{"formula": "TaOsSi", "sg": "Pnma, no. 62", "xc": "GGA-PBE", "volume of the conventional unit cell [Å³]": 180.2, "number of atoms in the cell": 12}
{"formula": "RuPo2", "sg": "P21/m, no. 11", "xc": "r2SCAN+rVV10", "unit cell volume (Z = 2) [Å³]": 160.6, "volume per atom [Å³]": 26.77}
{"formula": "Ga2BPAs2", "sg": "Imm2, no. 44", "xc": "r2SCAN meta-GGA", "unit cell volume (Z = 2) [Å³]": 222.8}
{"formula": "Al4GaPAs4", "sg": "R3m, no. 160", "xc": "GFN1-xTB (tight binding)", "unit-cell volume (hexagonal axes) [Å³]": 658.1, "number of formula units Z": 3}
{"formula": "CsAg3S2", "sg": "C2/m, no. 12", "xc": "GGA-PBEsol", "conventional cell volume (Z = 4) [Å³]": 555.1, "volume per atom [Å³]": 23.13}
{"formula": "Fe2CoPt5Ni4", "sg": "P1, no. 1", "xc": "GGA-PBEsol", "unit-cell volume (12 atoms) [Å³]": 152.9}
{"formula": "Ga2AlP2Sb", "sg": "P3m1, no. 156", "xc": "r2SCAN meta-GGA", "unit cell volume [Å³]": 138.2, "number of atoms in the cell": 6}
{"formula": "Sr3CrTi2O9", "sg": "P-3m1, no. 164", "xc": "r2SCAN meta-GGA", "unit cell volume [Å³]": 174.8, "number of formula units Z": 1, "volume per atom [Å³]": 11.65}
{"formula": "Pb9TiO11", "sg": "P4, no. 75", "xc": "HSE06+D3", "conventional cell volume [Å³]": 370.0, "number of atoms in the cell": 21}
{"formula": "CuAlF4", "sg": "I-4, no. 82", "xc": "GGA-PBEsol", "unit-cell volume (12 atoms) [Å³]": 248.0}
{"formula": "B4PN3", "sg": "P-43m, no. 215", "xc": "GFN1-xTB (tight binding)", "cell volume [Å³]": 59.06, "number of atoms in the cell": 8}
{"formula": "Zr6MnTe2", "sg": "P-62m", "xc": "PET-OMat-S (machine-learned potential)", "unit cell volume [Å³]": 192.2, "number of atoms in the cell": 9, "volume per atom [Å³]": 21.36}
{"formula": "V2Pd4Pt3", "sg": "C2/m, no. 12", "xc": "r2SCAN meta-GGA", "unit cell volume (Z = 2) [Å³]": 263.0}
{"formula": "TaW3Mo", "sg": "Fmm2", "xc": "EAM (force field)", "conventional cell volume [Å³]": 323.4, "number of formula units Z": 4}
{"formula": "LuAlTeS2", "sg": "P-3m1, no. 164", "xc": "HSE06+D3", "unit cell volume [Å³]": 255.8, "number of formula units Z": 2}
{"formula": "K2PdS2", "sg": "Cmc21", "xc": "HSE06 hybrid DFT", "cell volume [Å³]": 501.8, "number of atoms in the cell": 20}
{"formula": "NbTi5C6", "sg": "P-3m1, no. 164", "xc": "GFN1-xTB (tight binding)", "conventional cell volume [Å³]": 112.0, "number of formula units Z": 1, "volume per atom [Å³]": 9.336}
{"formula": "CdHgSeTe", "sg": "R3m, no. 160", "xc": "r2SCAN meta-GGA", "unit cell volume (hexagonal axes) [Å³]": 774.1, "number of formula units Z": 6}
{"formula": "Al4PAs3", "sg": "Pmm2, no. 25", "xc": "GGA-PBEsol", "cell volume [Å³]": 178.2, "number of atoms in the cell": 8}
{"formula": "AlB2-type ZrB2", "xc": "PET-OMat-S (machine-learned potential)", "volume of the conventional unit cell (Z = 1) [Å³]": 30.89, "volume per atom [Å³]": 10.30}
{"formula": "SrPdAgGe2", "sg": "F222", "xc": "GGA-PBEsol", "cell volume V [Å³]": 400.7, "number of formula units Z": 4}
{"formula": "Li4SrP2", "sg": "R-3m", "xc": "r2SCAN meta-GGA", "unit cell volume (hexagonal axes) [Å³]": 374.0, "number of formula units Z": 3}
{"formula": "La4AgIn12", "sg": "Im-3m", "xc": "r2SCAN meta-GGA", "conventional cell volume (34 atoms) [Å³]": 899.6}
{"formula": "La2AuSi3", "sg": "Fmmm, no. 69", "xc": "r2SCAN meta-GGA", "cell volume [Å³]": 1079, "number of formula units Z": 8}
{"formula": "InAl3P2Sb2", "sg": "Cm", "xc": "r2SCAN+SOC", "unit cell volume [Å³]": 413.3, "number of formula units Z": 2, "volume per atom [Å³]": 25.83}
{"formula": "NaCl-type InP", "xc": "PW91", "volume of the unit cell (8 atoms) [Å³]": 170.3}
{"formula": "AgIrF7", "sg": "Imma, no. 74", "xc": "r2SCAN meta-GGA", "conventional cell volume (36 atoms) [Å³]": 599.4}
{"formula": "Ca2Hf3C3O2", "sg": "I4/mmm, no. 139", "xc": "r2SCAN meta-GGA", "unit cell volume [Å³]": 259.8, "number of formula units Z": 2}
{"formula": "L12 AgCu3", "sg": "Pm-3m, no. 221", "xc": "DFT-LDA", "cell volume (Z = 1) [Å³]": 48.91}
{"formula": "Ag2AuCu5", "sg": "Cmmm, no. 65", "xc": "EAM (force field)", "remark": "doubtful: it relaxed to a cell whose proportions differ from the given one's by over 8%", "cell volume V [Å³]": 225.5, "number of formula units Z": 2}
{"formula": "MgZnSe2", "sg": "P63mc, no. 186", "xc": "PET-OMAD-S (machine-learned potential)", "volume of the conventional unit cell [Å³]": 193.9, "number of formula units Z": 2}
{"formula": "MgZr2In", "sg": "P4/mmm, no. 123", "xc": "r2SCAN meta-GGA", "unit cell volume (Z = 1) [Å³]": 87.33, "volume per atom [Å³]": 21.83}